First-principles data

When cubic intermetallic ZrNi₂ (space group Fd3̄m, cubic) is calculated with DFT-r2SCAN, the Im ε_inter at ħω = 0.5 eV is 67, the Im ε_inter at ħω = 0.75 eV is 57, the Im ε_inter at ħω = 1 eV is 48, the Im ε_inter at ħω = 1.25 eV is 58, the Im ε_inter at ħω = 1.5 eV is 53 and the Im ε_inter at ħω = 2 eV is 25.

When tetragonal intermetallic Co₅PdPt₂ (space group I4/mmm, tetragonal) is calculated with DFT-r2SCAN, the Im ε_inter at ħω = 3 eV is 14 and the Im ε_inter at ħω = 5 eV is 6.5.

When SrCu2AlSi (space group Imm2) is calculated with DFT-r2SCAN, the Im ε_inter at ħω = 0.5 eV is 22, the Im ε_inter at ħω = 0.75 eV is 16, the Im ε_inter at ħω = 1 eV is 12, the Im ε_inter at ħω = 1.25 eV is 13, the Im ε_inter at ħω = 1.5 eV is 21 and the Im ε_inter at ħω = 2 eV is 14.

When orthorhombic Hf₃GeB (space group Cmcm, orthorhombic) is calculated with DFT-r2SCAN, the Im ε_inter at ħω = 3 eV is 11 and the Im ε_inter at ħω = 5 eV is 9.4.

We ran DFT-r2SCAN on tetragonal intermetallic Sc₅Co₄Rh (space group P4/mmm, tetragonal) and found that its Im ε_inter at ħω = 0.5 eV is 46, its Im ε_inter at ħω = 0.75 eV is 36, its Im ε_inter at ħω = 1 eV is 38, its Im ε_inter at ħω = 1.25 eV is 28, its Im ε_inter at ħω = 1.5 eV is 21 and its Im ε_inter at ħω = 2 eV is 15.

We ran DFT-r2SCAN on monoclinic Sc₆SiAs₂Te₃ (space group C2/m, monoclinic) and found that its Im ε_inter at ħω = 3 eV is 10 and its Im ε_inter at ħω = 5 eV is 8.6.

We ran DFT-r2SCAN on hexagonal intermetallic Hf₃Pd₂CuZn₃ (space group P6̄2m, hexagonal) and found that its Im ε_inter at ħω = 0.5 eV is 60, its Im ε_inter at ħω = 0.75 eV is 42, its Im ε_inter at ħω = 1 eV is 30, its Im ε_inter at ħω = 1.25 eV is 25, its Im ε_inter at ħω = 1.5 eV is 28 and its Im ε_inter at ħω = 2 eV is 23.

We ran DFT-r2SCAN on tetragonal barium copper arsenide BaCu₂As₂ (space group I4/mmm, tetragonal) and found that its Im ε_inter at ħω = 3 eV is 7.4 and its Im ε_inter at ħω = 5 eV is 8.2.

We ran DFT-r2SCAN on hexagonal uranium rhenium silicide U₂ReSi₃ (space group P6₃/mmc, hexagonal) and found that its Im ε_inter at ħω = 3 eV is 18 and its Im ε_inter at ħω = 5 eV is 13.

When hexagonal ScYCSe (space group P6̄m2, hexagonal) is calculated with DFT-r2SCAN, the Im ε_inter at ħω = 3 eV is 5.9 and the Im ε_inter at ħω = 5 eV is 8.4.

When FeB (space group I41/amd) is calculated with DFT-r2SCAN, the Im ε_inter at ħω = 0.5 eV is 89, the Im ε_inter at ħω = 0.75 eV is 44, the Im ε_inter at ħω = 1 eV is 25, the Im ε_inter at ħω = 1.25 eV is 22, the Im ε_inter at ħω = 1.5 eV is 23 and the Im ε_inter at ħω = 2 eV is 16.

When Y5RhTe4 (space group I4/mmm) is calculated with r²SCAN+rVV10, the Im ε_inter at ħω = 3 eV is 11 and the Im ε_inter at ħω = 5 eV is 8.7.